| crystal | space group | functional | result |
|---|---|---|---|
| Ca₅Au₂Sb (calcium gold antimonide) | I4/mcm, tetragonal | r2SCAN meta-GGA | net magnetization 0.020 T; spin polarization ratio at the Fermi level 18 % |
| intermetallic Ce₅Sn₃ | P6₃/mcm, hexagonal | r2SCAN meta-GGA | net magnetization 0.36 T; spin polarization ratio at the Fermi level 95 % |
| LiEuTiO₄ (lithium europium titanium oxide) | Pbcm, orthorhombic | r2SCAN meta-GGA | net magnetization 0.86 T |
| Rb10Au4S | R-3m | r2SCAN meta-GGA | net magnetization 0.043 T; spin polarization ratio at the Fermi level -45 % |
| NaAg₂CuCl₅ (sodium silver copper chloride) | Cmc2₁, orthorhombic | r2SCAN+U+rVV10 | net magnetization 0.056 T; spin polarization ratio at the Fermi level -84 % |
| C₁₆H₂₈N₂NiO₈ | P-1, triclinic | r2SCAN+rVV10 | net magnetization 0.055 T |
| Co₂NiO₂₄P₆Ti₃ | R3, rhombohedral | r2SCAN+U | net magnetization 0.11 T |
| intermetallic Ba₃SrCa₃ | P6/mmm, hexagonal | r2SCAN meta-GGA | net magnetization 0.004 T; spin polarization ratio at the Fermi level -4 % |
| Rb₄IrF₁₀ (rubidium iridium fluoride) | I4/m, tetragonal | r2SCAN meta-GGA | net magnetization 0.041 T; spin polarization ratio at the Fermi level -100 % |
| LaY₂Sb (lanthanum yttrium antimonide) | Cmcm, orthorhombic | r2SCAN+rVV10 | net magnetization 0.18 T; spin polarization ratio at the Fermi level 48 % |
| intermetallic RhPt₉In₂ | P4/mmm, tetragonal | r2SCAN meta-GGA | net magnetization 0.16 T; spin polarization ratio at the Fermi level -10 % |
| Cu3MnO6 | Cmmm | r2SCAN+U | net magnetization 0.012 T; spin polarization ratio at the Fermi level 30 % |
| B₁₅CaGd₂K₇O₃₀ | R32, rhombohedral | r2SCAN meta-GGA | net magnetization 0.21 T |
| LaTiF₆ (lanthanum titanium fluoride) | Immm, orthorhombic | r2SCAN+U | net magnetization 0.073 T |
| intermetallic Sc₅Bi₂ | Cmcm, orthorhombic | r2SCAN meta-GGA | net magnetization 0.046 T; spin polarization ratio at the Fermi level 13 % |
| Y₂CoPt₄Ge₃ (yttrium cobalt platinum germanide) | P-4m2, tetragonal | r2SCAN meta-GGA | net magnetization 0.14 T; spin polarization ratio at the Fermi level -7 % |